Formula & Space group & Functional & Result \\
\hline
InGaP2 & P3m1 & GFN1-xTB (tight binding) & unit cell volume 96.46 Å³; number of formula units Z 1 \\
VMoC & #119 & PBEsol & unit cell volume (12 atoms) 139.4 Å³; volume per atom 11.62 Å³ \\
simple cubic Si & - & SCAN & unit cell volume (1 atom) 15.90 Å³; volume per atom 15.90 Å³ \\
SnPb3Se4 & #160 & GFN1-xTB (tight binding) & unit cell volume (hexagonal axes, 24 atoms) 603.7 Å³; volume per atom 25.15 Å³ \\
BaMgO2 & #152 & PBEsol & unit-cell volume 200.5 Å³; number of atoms in the cell 12 \\
RuCo4Ni5 & #156 & r2SCAN & volume of the unit cell 110.3 Å³; number of formula units Z 1 \\
La4Ti2Zn2BiAs3O4 & #42 & PBEsol & volume of the conventional unit cell 1239 Å³; number of formula units Z 4 \\
WSiC2 & #186 & r2SCAN & unit-cell volume (Z = 2) 82.72 Å³ \\
Pb2P2Se6 & #14 & r2SCAN+rVV10 & unit cell volume 520.4 Å³; number of formula units Z 2 \\
Sc6AgIn5 & #10 & r2SCAN & cell volume 263.9 Å³; number of atoms in the cell 12 \\
Mn2CrF6 & #14 & r2SCAN+rVV10 & volume of the conventional unit cell 228.2 Å³; number of atoms in the cell 18 \\
NaKInGaF6 & F-43m & r2SCAN+D3(BJ)-ATM & unit cell volume 567.3 Å³; number of formula units Z 4 \\
Zr2AgAl & P4/mmm & HSE06 & conventional cell volume (Z = 1) 77.51 Å³ \\
Cu2CdIn2Se5 & Cm & LDA & unit cell volume 487.8 Å³; number of formula units Z 2; volume per atom 24.39 Å³ \\
CaCu5-type ThIr5 & - & r2SCAN & unit cell volume (6 atoms) 105.7 Å³ \\
Li2PbF6 & #162 & PET-MAD-S 1.6 (machine-learned potential) & cell volume 101.7 Å³; number of formula units Z 1; volume per atom 11.30 Å³ \\